Computed values

Rh₅CuAl₆ [Immm]; r2SCAN; Rh 4d PDOS at EF (states/eV/Rh atom): 0.37; Cu 3d PDOS at EF (states/eV/Cu atom): 0.11; Al 3p PDOS at EF (states/eV/Al atom): 0.18
Rb7N12Se [R-3]; r2SCAN; N 2p PDOS at EF (states/eV/N atom): 0.57; Se 4p PDOS at EF (states/eV/Se atom): 0.072